First-principles data

an estimate of the branch point (r2SCAN) gives Sn3Zn4CdHg3PbO16 (space group P1) a charge neutrality level (CNL) measured from the top of the valence band of 2.17 eV.